DFT results

Formula, Method, Unit cell volume [Å³], Number of atoms in the cell, Volume per atom [Å³]
Mn5Si3-type Zr5Si3, DFT (PBEsol), 300.3, 16, 18.77